Calculated properties

The 189Os Mössbauer spectrum of HgOsCl6 (C2/c) was studied in r²SCAN+rVV10, where its isomer shift against a source of ¹⁸⁹Ir (Os) equals 0.80 mm/s. The 189Os Mössbauer effect in OsCr₅ (#123) was studied in r2SCAN, where its isomer shift against a source of ¹⁸⁹Ir (Os) equals -0.84 mm/s. The 189Os Mössbauer effect in OsNaH₂Cl₈ (#12) was studied in r²SCAN+rVV10, where its isomer shift against a source of ¹⁸⁹Ir (Os) equals 0.13 mm/s. Within r2SCAN, the 189Os Mössbauer spectrum of LuOsH5 (Cmcm) is found to have an isomer shift against a source of ¹⁸⁹Ir (Os) of 0.50 mm/s. Within r2SCAN, the 189Os Mössbauer effect in OsAc₂NaO₆ (#14) is found to have an isomer shift against a source of ¹⁸⁹Ir (Os) of -0.16 mm/s. Within r2SCAN, the 189Os Mössbauer effect in Os₂YK₃O₉ (#164) is found to have an isomer shift against a source of ¹⁸⁹Ir (Os) of -0.83 mm/s.